With r²SCAN, we obtain for Mg5Ag2 [#72] a second-order elastic constant C44 of 2.8 GPa, a second-order elastic constant C55 of 17.6 GPa and a second-order elastic constant C66 of 36.8 GPa.
With r2SCAN + spin-orbit coupling, we obtain for free carriers (electrons) in BaZr(AsO4)2 [#12] an absolute Seebeck coefficient S(T = 300 K) at doping level N = 1e+18 cm⁻³ of -572 uV/K, an absolute Seebeck coefficient S(T = 300 K) at doping level N = 1e+19 cm⁻³ of -374 uV/K, an absolute Seebeck coefficient S(T = 300 K) at doping level N = 1e+20 cm⁻³ of -177 uV/K and an absolute Seebeck coefficient S(T = 300 K) at doping level N = 1e+21 cm⁻³ of -29 uV/K.
With r²SCAN, we obtain for Y6In5Ga [Cmmm] an interband contribution to ε2 at 3 eV of 11 and an interband contribution to ε2 at 5 eV of 5.9.
With HSE06+D3, we obtain for SbNS2Cl6 [#71] a longest center-to-vertex distance in the Sb coordination polyhedron of 2.384 Å.
Calculations on K2Sn3O7 [#62] with r²SCAN yield a magnetic moment of 0.00 μ_B/atom.
Calculations on Y4AgAu3Te2 [#44] with GGA-PBEsol yield an average distance from Au to its 3 nearest neighbors of 2.635 Å.
With r2SCAN+U, we obtain for MgCoGaO4 [P4122] (at 300 K) a cubic-to-harmonic force ratio in percent at classical thermal displacements of 14, a four-phonon percentage of the total scattering rate of heat-carrying phonons of 2 and a percentage of κ_lat carried by phonon coherences of 1.
Calculations on p-type carriers in rock salt PrN with r2SCAN + spin-orbit coupling (remark: The undoped crystal's own electrons and holes change the coefficient by 10 μV/K or more up to 10¹⁹ per cm³ at 300 K, up to 10²⁰ at 600 K and up to 10²⁰ at 900 K, and the second set's often at heavier doping and lower temperature too. Those values, of which some even have their sign reversed, hang on the gap, and on giving electrons and holes the same relaxation time. r2SCAN usually makes a gap too narrow. In the DFT code and without spin-orbit coupling, HSE06 gives these bands a gap of 0.54 eV) yield a maximum PF/τ at 300 K of 30 ×10¹⁰ W/(m K² s), a maximum PF/τ at 600 K of 96 ×10¹⁰ W/(m K² s) and a maximum PF/τ at 900 K of 160 ×10¹⁰ W/(m K² s).
With r²SCAN, we obtain for LaPtInGa2 [#129] a DOS at EF of 0.38 per eV per atom.
Calculations on C16H8O9Sn3 [#2] with r2SCAN+rVV10 yield a mean Bader charge on tin atoms of 1.46 e, a mean Bader charge on hydrogen atoms of 0.09 e, a mean Bader charge on carbon atoms of 0.40 e and a mean Bader charge on oxygen atoms of -1.28 e.
With r²SCAN, we obtain for FrLiAmO3 [Cmcm] a mean atoms-in-molecules (AIM) basin volume for Fr of 37.1 Å³, a mean atoms-in-molecules (AIM) basin volume for Li of 2.9 Å³, a mean atoms-in-molecules (AIM) basin volume for Am of 16.8 Å³ and a mean atoms-in-molecules (AIM) basin volume for O of 16.4 Å³.
Calculations on Na2HgOCl2 [#63] with r2SCAN+rVV10 yield a calculated energy band gap of 3.55 eV.